HSE06 + spin-orbit coupling predicts that electron carriers in hexagonal CdTe has a Seebeck coefficient at 300 K (doping 1e+18 per cm³) of -206 μV/K and a Seebeck coefficient at 300 K (doping 1e+19 per cm³) of -67 μV/K.
r2SCAN+rVV10 with HSE06 band edges gives Pm-3m KMgF3(100) on R-3m Ba3P2O8(0001) a valence offset (film less substrate) of -2.01 eV and a conduction offset (film less substrate) of 0.728 eV.
r2SCAN meta-GGA gives La₃Pd₄Zn₄ [C2/m] an electrons per atom (filled shells, La 5d) of 2.2, a band centre from the Fermi level (filled shells, La 5d) of -2.32 eV, an electrons per atom (filled shells, La 4f) of 0.2, a band centre from the Fermi level (filled shells, La 4f) of -1.94 eV, an electrons per atom (filled shells, Pd 4d) of 9.4 and a band centre from the Fermi level (filled shells, Pd 4d) of -3.27 eV.
HSE06 hybrid DFT gives Na2PaSb2Se6 [C2/m] a calculated band gap of 1.62 eV.
MACE-MPA-0 (machine-learned potential) gives L21 ZrPd₂Al (+3% isotropic strain within the (001) plane) a lowest optical phonon at the zone centre (negative if imaginary) of 86.47 cm⁻¹.
r2SCAN meta-GGA predicts that La₅Mg₈Sn₈ [C2/m] has a states at the Fermi level per eV per atom of its element (La 5d) of 0.81, a states at the Fermi level per eV per atom of its element (La 4f) of 0.068, a states at the Fermi level per eV per atom of its element (Sn 5s) of 0.009 and a states at the Fermi level per eV per atom of its element (Sn 5p) of 0.16.
r2SCAN meta-GGA gives Li₃UO₃N [P6₃/mmc] a formation energy of -2.24 eV per atom.
r2SCAN meta-GGA gives Hf2Ni2Pt [P4/mbm] a nearest neighbours (Ni–Ni) of 2.41 Å, a nearest neighbours (Hf–Ni) of 2.53 Å and a nearest neighbours (Ni–Pt) of 2.72 Å.
r2SCAN meta-GGA gives the (041) face of HfZr₂Bi₃ [Cmcm] (remark: perhaps lowered by a distortion) a surface energy of 0.81 J/m².
r2SCAN meta-GGA predicts that Pd₂₁Ge₈ [I4₁/a] has a bulk modulus of 169 GPa.
r2SCAN+U predicts that Ca₂FeAsO₆ [P4mm] has a largest spin moment within a sphere of 3.77 μB.
r2SCAN+U predicts that Sr₆BiFe(BO₃)₆ [R-3] has a mean Bader basin volume (Sr) of 16.4 Å³, a mean Bader basin volume (Bi) of 17.3 Å³, a mean Bader basin volume (Fe) of 7.6 Å³, a mean Bader basin volume (B) of 1.6 Å³ and a mean Bader basin volume (O) of 14.9 Å³.
r2SCAN+rVV10 gives ordered Na₀.₈Li₀.₂F [I4/m] a calculated band gap of 7.59 eV.
r2SCAN+rVV10, Reuss's bound at 300 K gives FeSeS [Pmn21] a Reuss bulk modulus at 300 K by r2SCAN of 137.7 GPa.
r2SCAN+rVV10 gives InTe-II (remark: without LO-TO splitting) a highest zone-center phonon of 88 cm⁻¹.
MACE-MPA-0 (machine-learned potential) gives Hg3Zn3SSe5 [P3m1] (+3.6% biaxial strain in the (0001) plane) a volume of 27.8 Å³ per atom.